First-principles data

Formula	Symmetry	Method	Result
Hf₅S₄Zr₃	Cm, no. 8	DFT-r2SCAN	cell volume V (24 atoms) 472.4 Å³; volume per atom 19.68 Å³
GeNa₄O₃	Cc, no. 9	MACE-MPA-0 (machine-learned potential)	cell volume V 510.8 Å³; number of atoms in the cell 32
FeNiO₁₂V₄	C2, no. 5	DFT-r2SCAN	cell volume V (36 atoms) 471.6 Å³
marcasite-type ruthenium dinitride	-	r²SCAN-L	cell volume V (Z = 2) 54.69 Å³; volume per atom 9.114 Å³